Task: estimate the hybrid DFT (HSE06) result for the F(O) defect in orthorhombic BaNdGaO4 (#19) (site 4a at 0.24 0.45 0.3) (remark: further charges may be stable; 4f levels left out).
Answer: trap level Et − Ev (+/−) 4.31 eV and trap depth Ec − Et (+/−) 1.17 eV

Task: estimate the DFT (r2SCAN) result for the Al(Ti) defect in non-crystalline Ti–O (33.3 at.% Ti and 66.7 at.% O) (mean over sites) (remark: the same calculation in HSE06 failed its lab check; a learned potential made the glass).
Answer: acceptor ionization energy (0/−) 0.30 eV

Q: What does DFT (r2SCAN) give for a nearest-neighbor O(C)–H(i) pair in 4H-silicon carbide?
A: The trap level Et − Ev (3+/+) is -0.04 eV and the trap level Et − Ev (+/−) is 2.52 eV.

Q: What does r2SCAN with HSE06 band edges give for the V(Co) defect in tetragonal Ta4Co5As5 (#82) (site 8g at 0.11 0.71 0.49)?
A: The trap level Et − Ev (+/0) is 1.50 eV, the donor ionization energy (+/0) is 0.39 eV, the acceptor ionization energy (0/−) is 1.65 eV and the trap depth Ec − Et (0/−) is 0.23 eV.